First-principles data

| formula | space group | theory | remark | result |
|---|---|---|---|---|
| VCaSb$_2$O$_8$ | No. 65 | r2SCAN+U | - | magnetic moment per formula unit 0.00 μB |
| NbVSe4 | P2/m | DFT (r2SCAN) | - | magnetic moment per formula unit 0.00 μB |
| Cr$_3$NiC$_4$ | No. 47 | DFT (r2SCAN) | another spin order may be lower | magnetic moment 5.27 μB per formula unit |
| Ti$_{11}$Zr$_2$Hf$_2$Cs$_8$GeO$_{35}$Te | No. 1 | r2SCANh | - | magnetic moment 0.00 μB/formula unit |
| EuLa$_2$S$_4$ | No. 122 | DFT (r2SCAN) | the magnetic order is undecided | total spin moment per formula unit 7.0 μB |
| Mn$_{11}$ScGe$_{11}$O$_{36}$B | No. 1 | r2SCANh | the magnetic order is undecided | total spin moment 5.00 μB per formula unit |
| GaMnSc$_2$ | No. 123 | r2SCAN+SOC | another spin order may be lower | magnetic moment 2.98 μB/formula unit |
| Pd$_2$CaBa$_2$Tl$_2$O$_8$ | No. 139 | DFT (r2SCAN) | - | net moment per formula unit 0.00 μB |